Computed values

DFT (r2SCAN) run on LaMg₉Rh₃ (space group C2/m) finished: average volume per atom = 19.9 Å3/atom
r²SCANh run on Li₃Nb₂O₆V (space group Cmcm) finished: average volume per atom = 9.0 Å3/atom